| Formula | Symmetry | Theory | Remark | Result |
|---|---|---|---|---|
| Na3Mg2SbS6 | C2/m | DFT-r2SCAN | - | magnetic moment per formula unit 0.00 μB |
| NiAs$_2$S$_4$ | P2$_1$/c, monoclinic | r2SCAN+rVV10 | - | net moment 0.00 μB/formula unit |
| Bi$_2$LaCa$_2$OSe$_5$ | P3m1, trigonal | r2SCAN+rVV10 | - | net magnetic moment 0.00 μB/formula unit |
| GdPd2Ge2 | I4/mmm | DFT-r2SCAN | - | total spin moment per formula unit 0.00 μB |
| C1b MnNiSb | - | DFT (LDA) | - | M$_{tot}$ 4.00 μB per formula unit |
| Na3Ta3O6(BO3)2 | P-62m | DFT-r2SCAN | - | magnetic moment per formula unit 0.00 μB |
| Al$_2$Os$_2$TmLi$_5$ | R-3m, rhombohedral | DFT-PBE | 4f moments left out | net magnetic moment 0.00 μB/formula unit |
| LiHB$_2$O$_4$ | P1, triclinic | r2SCAN0 | - | magnetic moment per formula unit 0.00 μB |
| Ru$_3$YP$_4$ | P2$_1$/c, monoclinic | r2SCAN+rVV10 | - | total spin moment 0.00 μB/formula unit |
| ReW$_3$HfLu | R3m, rhombohedral | DFT-r2SCAN | - | total magnetic moment 0.00 μB per formula unit |
| ScPrGe | I4/mmm, tetragonal | DFT-r2SCAN | 4f moments left out | net magnetic moment 1.00 μB/formula unit |
| Ni$_3$Co$_5$ | Pn-3m, cubic | DFT-r2SCAN | - | total magnetic moment 11.70 μB/formula unit |
| MoBrCl$_3$ | Immm, orthorhombic | HSEsol | - | total magnetic moment 0.00 μB per formula unit |
| Be$_8$Co$_4$Ta$_3$ | Fm-3m, cubic | DFT-r2SCAN | - | magnetic moment per formula unit 0.00 μB |
| La5FeGe3 | P63/mcm | DFT-r2SCAN | - | total magnetic moment 1.08 μB per formula unit |
| AlRuZr | Cmcm, orthorhombic | DFT-r2SCAN | the magnetic order is undecided | net magnetic moment 0.38 μB/formula unit |
| TiNb2S9 | P21/m | vdW-DF-cx | - | magnetic moment per formula unit 0.00 μB |
| InMnKF$_6$ | Imma, orthorhombic | DFT-r2SCAN | - | total magnetic moment per formula unit 0.00 μB |
| GaHgCuGeTe$_5$ | C2, monoclinic | DFT-HSE06 | - | net magnetic moment 0.00 μB per formula unit |
| InZn$_2$MnN | P4/mmm, tetragonal | BLYP | another spin order may be lower | net moment per formula unit 2.93 μB |
| Fe3Co | P4/mmm | DFT-r2SCAN | - | total magnetic moment 9.77 μB per formula unit |
| AlLi$_2$NaH$_6$ | Pc, monoclinic | DFT-r2SCAN | - | magnetic moment per formula unit 0.00 μB |
| Ba$_2$P$_7$I | P2$_1$/m, monoclinic | r2SCAN+rVV10 | - | M$_{tot}$ 0.00 μB per formula unit |
| AgTaB$_2$O$_6$ | R-3, rhombohedral | DFT-r2SCAN | - | total magnetic moment per formula unit 0.00 μB |